Computed values

Crystal & Symmetry & Case & Functional & Remark & Result \\
\hline
YFe4Al8 & I4/mmm & - & r2SCAN meta-GGA & - & shear modulus 89 GPa; Young's modulus 213 GPa \\
YScGa$_{6}$ & P4/mmm, tetragonal & - & r2SCAN meta-GGA & - & absorption of a small sphere in water (400 to 700 nm) 9.7 μm²/μm³; absorption of a small sphere in water (700 to 1350 nm) 3.7 μm²/μm³ \\
Ba2ScTeO6 & No. 225 & - & r2SCAN meta-GGA & - & field gradient Vzz (Ba) 0.00 ×10²¹ V/m²; field gradient Vzz (Sc) 0.00 ×10²¹ V/m²; field gradient Vzz (Te) 0.00 ×10²¹ V/m²; field gradient Vzz (O) 8.30 ×10²¹ V/m²; field gradient's asymmetry (O) 0.00; quadrupole coupling size (O) 5.14 MHz \\
CeHBr & R$\bar{3}$m, rhombohedral & - & r2SCAN+rVV10 & - & electrons per atom (filled shells, Ce 5d) 1.9; band centre from the Fermi level (filled shells, Ce 5d) -3.66 eV; electrons per atom (filled shells, Ce 4f) 1.2; band centre from the Fermi level (filled shells, Ce 4f) -0.86 eV; electrons per atom (filled shells, H 1s) 1.1; band centre from the Fermi level (filled shells, H 1s) -5.08 eV \\
MgIr4Zn8 & I4/mmm & - & r2SCAN meta-GGA & - & bulk modulus 137 GPa \\
Tb4Rh7As6 & Im-3m & - & r2SCAN meta-GGA & - & shear modulus 64 GPa; Young's modulus 169 GPa \\
La$_{2}$NiPdCu & P2$_{1}$/m, monoclinic & - & r2SCAN meta-GGA & metallic, and in good metals electrons carry most of the heat & bulk over shear modulus 3.62; longitudinal sound speed 3.13 km/s; transverse sound speed 1.40 km/s; mean sound speed 1.58 km/s; Debye temperature 169 K; minimum lattice thermal conductivity 0.42 W/(m K) \\
SnSiGe$_{2}$ & Pm, monoclinic & +2% uniaxial strain along [010], other dimensions held & PET-OMAD-S (machine-learned potential) & without LO-TO splitting & top optical phonon 363 cm-1 \\
ScMn$_{2}$Ga$_{5}$ & I4/mmm, tetragonal & - & r2SCAN meta-GGA & - & nearest neighbours (Mn–Ga) 2.60 Å; nearest neighbours (Sc–Ga) 2.81 Å \\
PbHg$_{2}$S$_{2}$I$_{2}$ & P4/mbm, tetragonal & - & r2SCAN + spin-orbit coupling & - & valence spin splitting 0.00 meV; valence spin splitting coefficient α 0.00 eV Å; conduction spin splitting 0.00 meV; conduction spin splitting coefficient α 0.00 eV Å \\
BaAg$_{2}$O$_{2}$ & I4$_{1}$/amd, tetragonal & Ba self-interstitial (Ba$_\text{i}$) & r2SCAN with HSE06 band edges & further charges may be stable & transition level above valence band (+2/+1) 2.48 eV; transition level below conduction band (+2/+1) 0.58 eV \\
InAlO$_{3}$ & P6$_{3}$/mmc, hexagonal & neutral vacancy on the Al sublattice (V$_\text{Al}$), Al-rich & r2SCAN meta-GGA & - & defect formation energy 12.00 eV \\